First-principles data

## CsTaSe₃ (P6₃/mmc, no. 194)
r²SCAN results
net magnetic moment: 0.00 μB/atom

## Th₃Pd₂Ga₅Al₄ (Immm, no. 71)
r²SCAN results
net magnetic moment: 0.00 μB/atom

## Al₃BPN₃ (P3m1, no. 156)
r²SCAN results
net magnetic moment: 0.00 μB/atom

## ScMnP (P6̄2m, no. 189)
r²SCAN results
net magnetic moment: 0.97 μB/atom

## Ru₂ZnB₂ (I4₁/amd, no. 141)
r²SCAN results
net magnetic moment: 0.00 μB/atom

## KAlCr₂O₈ (R3̄, no. 148)
r²SCAN results
net magnetic moment: 0.00 μB/atom

## paratellurite (TeO₂)
r²SCAN results
net magnetic moment: 0.00 μB/atom

## Lu₂SnS₄ (Fd3̄m, no. 227)
r²SCAN results
net magnetic moment: 0.00 μB/atom